Computed values

formula; space group; case; functional; remark; result
orthorhombic Na2ZnS2; Ibam, orthorhombic; -; r2SCAN; -; "root-mean-square displacement of sulfur atoms along a at 298 K 0.127 Å; b-axis RMS displacement of S at 298 K 0.121 Å; S c-axis RMS displacement at 298 K 0.118 Å"
monoclinic Tl2Hg3Te4; C2/c, monoclinic; -; r2SCAN+rVV10 shifted to the HSE06 gap; -; "computed E_onset − Eg 0.31 eV; photon energy hν at the 10 per micron onset of direct absorption 1.98 eV; optical absorption coefficient for vertical transitions at a wavelength of 589 nm 13 per μm; theoretical maximum power conversion efficiency of a 0.5 μm thick solar cell from direct absorption 26.8 %"
CsCl-type LuPd; -; -; RPBE; -; magnetic moment 0.0 Bohr magnetons per atom
Ba4Ga5; P63/mmc; -; r2SCAN; -; "450 nm reflectance 49 %; 550 nm reflectance 54 %; 633 nm reflectance 56 %; 650 nm reflectance 56 %"
monoclinic Cs2LaPuSe4; P2/m, monoclinic; -; r2SCAN+rVV10; -; "average QTAIM charge of Cs 0.77 e; average QTAIM charge of La 1.85 e; average QTAIM charge of Pu 1.76 e; average QTAIM charge of Se -1.29 e"
Sr5Ca3Mn4Fe4O24; Cm; -; r2SCAN+U; -; "partial DOS of Sr 4d states at EF per eV and Sr atom 0.004; partial DOS of Ca 3d states at EF per eV and Ca atom 0.005; partial DOS of Mn 3d states at EF per eV and Mn atom 0.054; partial DOS of Fe 3d states at EF per eV and Fe atom 0.14; partial DOS of O 2p states at EF per eV and O atom 0.14"
RuPt; P4/mmm; (110) surface, 11.4 Å film; r2SCAN+rVV10; -; E_vac − EF 5.4 eV
MoWO3; R3c; -; PBEsol; -; "isotropic shear modulus μ (Hill approximation) 179.1 GPa; Young's modulus (Voigt–Reuss–Hill average) 449.5 GPa; highest Γ-point phonon frequency of the simulation cell 729.0 cm⁻¹; mixing enthalpy with respect to R-3c Mo2O3 and R-3c W2O3 -11.11 meV per atom; Poisson's ratio νH in the Hill approximation 0.255; longitudinal wave speed cL in a polycrystal 7.210 km/s"
orthorhombic V3CN2; Amm2, orthorhombic; at the lattice parameters of Ta3CN2; PBEsol; -; electrical resistivity at 300 K 58 micro-ohm cm
monoclinic HfTi2Ni3PdAs4; Pm, monoclinic; evaluated at temperature T = 300 K; r2SCAN; -; "cubic force at classical thermal amplitudes (% of harmonic) 18; percentage contribution of four-phonon processes to the scattering of heat-carrying phonons 3; off-diagonal contribution to lattice thermal conductivity in percent 3"
MgZn4Se5; I-4; temperature: 300; r2SCAN+rVV10; -; c-axis phonon thermal conductivity κph at T = 300 K (Boltzmann transport equation, r²SCAN meta-GGA) 13.11 W/m-K
monoclinic MoO2(10-1) covered by tetragonal Mo5Si3(101); -; -; r2SCAN+rVV10; -; "separation work 2.87 J/m^2; closest atomic contact across the interface 1.78 Å; interfacial contact potential -0.544 eV"
hexagonal CaAgAs; P6_3mc, hexagonal; -; r2SCAN + SOC; -; "valence-band spin splitting 0.00 meV; SOC-induced conduction-band spin splitting 6 meV; spin-splitting coefficient αCB 0.77 eV Å"
La4N2SeS2; C2/m; -; r2SCAN+rVV10 shifted to the HSE06 gap; -; "refractive index at 589 nm at 18° to the c axis 2.68; refractive index along the b axis at 589 nm 2.73; RI at 589 nm (vibration direction 12° from a) 2.79"
trigonal ordered HfSe0.75S1.25; P3m1, trigonal; -; mBEEF; doubtful: it includes the strain energy of another functional's geometry; E_f -1.6 eV atom⁻¹
rhombohedral CaAgTeBr; R-3m, rhombohedral; -; HSE06; -; computed bandgap 2.6 eV
tetragonal LiCuInAlSe4; I-4, tetragonal; -; HISS; -; conduction-band effective mass 0.22 m_0
rhombohedral Fr2LiRh3F12; R-3m, rhombohedral; -; r2SCAN shifted to the HSE06 gap; -; "refractive index n (λ → ∞) 1.73; high-frequency dielectric constant 3.00; n at 589 nm 1.78; optical birefringence (λ → ∞) 0.053; Δn(589 nm) 0.089; Abbe number (νd) 18"
tetragonal FeCu2Ga4; I4/mmm, tetragonal; -; r2SCAN+rVV10; doubtful: a missing or small moment may come from starting with too little spin, or none; E_f 0.0 eV atom⁻¹
tetragonal Ca3Al2O6; I4/mmm, tetragonal; F atom occupying an O lattice site (F_O), 8g position, fractional coordinates 0, 0.5, 0.08, growth environment where the defect forms most readily; r2SCAN with HSE06 band edges; -; defect formation enthalpy with the Fermi energy at midgap -0.18 eV
cubic Au3TiTe4; P-43m, cubic; -; PBEsol + SOC; -; "root-mean-square Fermi velocity 0.33 ×10⁶ m/s; ω_log 6.8 meV; ħω̄_2 12 meV; product λ⟨ω²⟩ of electron-phonon coupling strength and mean-square phonon energy 78 meV²; λ-weighted median phonon energy 5.7 meV; ħω_max 28 meV"
rhombohedral LiCoSe2; R-3m, rhombohedral; -; PET-OMat-S (machine-learned potential); -; E_f -0.6 eV atom⁻¹
Fe2RuGa; F-43m; -; r2SCAN; -; "shear modulus G 49.4 GPa; Young's modulus 137 GPa; Poisson's ratio σ 0.38; density 9.17 g/cm^3; inverse volume compressibility 197 GPa; universal elastic anisotropy index 6.2"
monoclinic Mg2Pd5Pt5; C2/m, monoclinic; -; r2SCAN; -; maximum ρλ over the transport axes 18.8 ×10⁻¹⁶ Ω m²